DFT results

## Ba₄PtSBr₂ in P2/m
r²SCAN+rVV10 results
average Bader volume of Ba: 29.6 Å3
average Bader volume of Pt: 44.0 Å3
average Bader volume of S: 36.9 Å3
average Bader volume of Br: 42.2 Å3

## CoGa2TiO6 in R3, at 300 K
r²SCAN+U results
heat-carrier mean free path (median): 42 nm
κ-weighted median phonon speed: 3.9 km s⁻¹
median phonon scattering time for heat-carrying modes: 9.6 ps

## Zr₃P₄ in R3̄m
PBEsol results
lowest ω_opt(Γ) (< 0 if imaginary): 66.67 cm^-1

## Ce₄FeCo₃Si₄(0 0 1) slab in P4̄2m
RPBE results
DFT-RPBE adsorption energy E_ad of molecularly adsorbed N₂: -0.61 eV